Calculated properties

compound	space group	functional	result
Re$_{2}$RuRh$_{2}$	R3m, No. 160	r²SCAN	unit-cell volume (hexagonal axes, 15 atoms) 210.8 Å³; volume per atom 14.05 Å³
Ba2Zn	C2/m	PET-MAD-S 1.6 (machine-learned potential)	unit-cell volume 258.4 Å³; number of formula units Z 2; volume per atom 43.06 Å³